Computed values

Formula; Space group; Case; Method; Remark; Result
topaz-type Al2GeO4F2; -; at a temperature of 300 K; DFT-r2SCAN; -; "lattice thermal conductivity 22 W/(m·K); isotopically pure κph 22 W/(m·K); lattice thermal conductivity at a grain size of 100 nm 11 W/(m·K); thermal diffusivity of the lattice 7.8 mm²/s; ρc_v 2.78 MJ/(m³ K); heat-capacity-weighted phonon–phonon linewidth in per cent of frequency 0.69"
Li4TiTcO6; C2; -; DFT-r2SCAN; -; "nearest-neighbour Ti–O distance 1.96 Å; nearest-neighbour Tc–O distance 2.01 Å; nearest-neighbour Li–O distance 2.06 Å"
a-As26S74; -; -; r2SCAN with HSE06's shift; a learned potential made the glass; refractive index at 1550 nm 2.330
K4Y3ScSe8; R-3m; -; r2SCAN+rVV10; -; "nearest-neighbour Sc–Se distance 2.77 Å; nearest-neighbour Y–Se distance 2.86 Å; nearest-neighbour K–Se distance 3.24 Å"
Na3Sr(BO3)2; P-3m1; -; DFT-r2SCAN; -; "abs(CQ) for B 2.68 MHz; highest nuclear quadrupole resonance frequency of boron 1.34 MHz; zz component of the O electric-field-gradient tensor in its principal axis system -1.84 ×10²¹ V/m²; ηQ(O) 0.63; abs(CQ) for O 1.14 MHz; highest nuclear quadrupole resonance frequency of oxygen 0.320 MHz"
film of Ti3AlN(100) (Pm-3m) on GeTe(100) (Fm-3m); -; -; r2SCAN+rVV10 with HSE06 band edges; this method failed a lab check: a barrier's change between two metals on one substrate; "electron barrier height 0.266 eV; hole barrier height 0.0157 eV"
RbBr3; Pnma; -; DFT-HSE06; -; computed VBM–CBM gap 3.25 eV
Na14Mn2O9; P-3; -; r2SCAN+U; -; "energy above the ground-state hull 0.0 meV atom⁻¹; theoretical density 2.71 g cm⁻³"
Tl2CeNpSe4; P2/m; -; r2SCAN+rVV10; -; atomic volume 30.5 A^3/atom
Ba3BN3; Cmcm; -; DFT-r2SCAN; -; ΔHf -1.01 eV per atom
La2Te; I4/mmm; -; r2SCAN+rVV10, for the best-conducting or the mean polarisation; above a zero of ε1 at 2.91 eV that is too damped to count; lowest plasmon energy (best-conducting or mean polarization) 11.91 eV
half-Heusler MnPtSb; -; -; r2SCAN with spin–orbit coupling; -; "orbital magnetic moment of manganese with spins along the a axis 0.031 μB; orbital magnetic moment of platinum with spins along the a axis 0.010 μB"
Y2Pt2S7; Fd-3m; -; DFT-r2SCAN; -; "energy above the ground-state hull 82 meV atom⁻¹; energy of cohesion 4.92 eV per atom; theoretical density 5.84 g cm⁻³; formation energy E_f calculated with spin–orbit coupling (SOC) -1.259 eV per atom"
Sc2PS; P4/mmm; -; LAK; -; electronic density of states near the Fermi level (within about 0.4 eV) 0.359 states/eV per atom
CdSe(0001)A (P6_3mc) deposited on TlSbTe2(0001) (R-3m); -; -; r2SCAN+rVV10; -; "work of interfacial separation 0.43 J m⁻²; minimum atom–atom distance between film and substrate 3.02 Å; dipole potential step across the interface 0.80 eV"
MnFe3Rh4; P4/mmm; -; DFT-r2SCAN; -; "local magnetic moment on Mn 3.95 μB; local magnetic moment on Rh 1.07 μB"
C16H22CuN4O10; P-1; -; r2SCAN+rVV10; -; "avg. Bader vol. (N) 14.2 Å3; avg. Bader vol. (H) 4.1 Å3; avg. Bader vol. (Cu) 10.0 Å3; avg. Bader vol. (C) 8.6 Å3; avg. Bader vol. (O) 15.7 Å3"
NH4VO2(HPO4); Pca2_1; -; r2SCAN+rVV10; -; "nearest-neighbour H–O distance 1.01 Å; nearest-neighbour N–H distance 1.03 Å; nearest-neighbour P–O distance 1.51 Å; nearest-neighbour V–O distance 1.59 Å"
Sr7Sb3O2; I4/mmm; -; r2SCAN+rVV10; -; ΔHf -1.81 eV per atom
BaSr2Mg2Ga2; R-3m; -; DFT-r2SCAN; -; "imaginary part of the interband dielectric function at 0.5 eV 19; imaginary part of the interband dielectric function at 0.75 eV 24; imaginary part of the interband dielectric function at 1 eV 24; imaginary part of the interband dielectric function at 1.25 eV 26; imaginary part of the interband dielectric function at 1.5 eV 22; imaginary part of the interband dielectric function at 2 eV 15"
RbUS3; Pm-3m; -; r2SCAN+rVV10; -; net magnetization 0.00 μB per atom
K2LaSbTe4; P2/m; -; r2SCAN+rVV10; -; me* 0.28 m_0
Ca3VN3; Cmcm; -; HSE06 with spin–orbit coupling; -; "undoped a-axis Seebeck coefficient at 900 K -1181 uV/K; intrinsic Sbb(900 K) -1145 uV/K; Sc (undoped, 900 K) -156 uV/K"
Sc2SbSe(100) surface; Pnma; Sb (out of SbSe) termination above Sc, Sc, Se (out of SbSe), SbSe, Sc, Sc, Sc, Sc, SbSe and SbSe; DFT-r2SCAN; -; vacuum work function 4.09 eV
BeZn3Te4; P-4m2; +1.2% biaxial strain in the (100) plane; DFT-r2SCAN; -; atomic volume 27.5 A^3/atom
CuPd2PtO6; Cmmm; -; DFT-r2SCAN; -; "Cu spin moment magnitude (with SOC) 0.60 μB; total spin magnetization with SOC 0.84 μB per formula unit"
MgInGaSe4; I-4; -; r2SCAN+rVV10 and r2SCAN; signs depend on the cell's orientation; "d14 5.6 pC/N; d15 0.7 pC/N; d31 -2.1 pC/N; d36 8.4 pC/N"
LaAuIn(110) surface; Pnma; slab thickness = 8.1 Å; r2SCAN+SOC; -; vacuum work function 3.30 eV
FrHS3; P2_1; -; r2SCAN+rVV10; -; me* 1.20 m_0
CeIr5; P6/mmm; -; DFT-r2SCAN; -; "shear modulus of elasticity 106 GPa; Young's modulus 279 GPa; negative ratio of transverse to axial strain 0.32; theoretical density 17.6 g cm⁻³; hydrostatic bulk modulus 251 GPa; universal anisotropy index A^U 0.28"
BaPt(AsO4)2; P-3; -; DFT-HSE06; -; "computed minimum direct energy gap 4.31 eV; computed band gap with SOC 4.25 eV; computed smallest direct gap including spin–orbit coupling (SOC) 4.28 eV"
Tl2HfSe3; P2_1/m; -; r2SCAN+rVV10; -; "RMS atomic displacement (Tl, a axis, 298 K) 0.166 Å; rms vibrational amplitude of Tl in the b direction at 298 K 0.160 Å; root mean square atomic displacement (Tl, ∥ c, 298 K) 0.160 Å; RMS atomic displacement (Hf, a axis, 298 K) 0.107 Å; rms vibrational amplitude of Hf in the b direction at 298 K 0.092 Å; root mean square atomic displacement (Hf, ∥ c, 298 K) 0.109 Å"